Calculated properties

Formula & Space group & System & Functional & Seebeck coefficient (1e+18 cm⁻³ doping, 300 K) [uV/K] & Seebeck coefficient (1e+19 cm⁻³ doping, 300 K) [uV/K] & Seebeck coefficient (1e+20 cm⁻³ doping, 300 K) [uV/K] & Seebeck coefficient (1e+21 cm⁻³ doping, 300 K) [uV/K] \\
\hline
Ba₂O₇Ta₂ & No. 74 & CB electrons & r2SCAN + spin-orbit coupling & -452 & -259 & -102 & -44 \\
rhombohedral BaO₃Ti & - & mobile holes (h⁺) & HSE06 + spin-orbit coupling & 741 & 542 & 346 & 160 \\